[phonons alone in r2SCAN, at 300 K] Na2BaO (space group P4/nmm): electron mean free path λ at room temperature (r2SCAN) = 27.3 nm
[phonons alone in r2SCAN, at 300 K] tetragonal NbTi4N4 (space group I4/m, No. 87): electron mean free path λ at room temperature (r2SCAN) = 4.1 nm